First-principles data

r2SCAN+rVV10 run on BiIMgSr in No. 166 finished: unsigned quadrupole coupling constant (QCC) of Mg = 0.207 MHz, position of the highest-frequency peak in the magnesium NQR spectrum = 0.062 MHz, principal component of the electric field gradient at the bismuth site = 0.68 ×10²¹ V/m², asymmetry parameter of the electric field gradient at Bi = 0.00, unsigned quadrupole coupling constant (QCC) of Bi = 6.98 MHz, position of the highest-frequency peak in the bismuth NQR spectrum = 1.16 MHz